DFT results

monoclinic Ni5Ge3 in C2/c, No. 15
functional: r2SCAN meta-GGA
maximum ρλ over the transport axes: 15.7 ×10⁻¹⁶ Ω m²

Ca2Ni3AlGe4 in P-4m2
functional: r2SCAN meta-GGA
maximum ρλ over the transport axes: 19.9 ×10⁻¹⁶ Ω m²

orthorhombic Ni3Rh2Ga8 in Cmmm, No. 65
functional: r2SCAN meta-GGA
maximum ρλ over the transport axes: 17.1 ×10⁻¹⁶ Ω m²

TaPd2Pt in I-4m2
functional: r2SCAN meta-GGA
maximum ρλ over the transport axes: 16.1 ×10⁻¹⁶ Ω m²

tetragonal Sc4CoIn3 in P4/mmm, No. 123
functional: r2SCAN meta-GGA
maximum ρλ over the transport axes: 46.7 ×10⁻¹⁶ Ω m²
transport spin polarization P_t: 42 %

tetragonal LaAg8Al4 in I4/mmm, No. 139
functional: r2SCAN meta-GGA
maximum ρλ over the transport axes: 17.3 ×10⁻¹⁶ Ω m²

monoclinic IrNb3S8 in C2/c, No. 15
functional: r2SCAN+rVV10
maximum ρλ over the transport axes: 298 ×10⁻¹⁶ Ω m²

SrIrGaSn in R3m
functional: r2SCAN meta-GGA
maximum ρλ over the transport axes: 19.5 ×10⁻¹⁶ Ω m²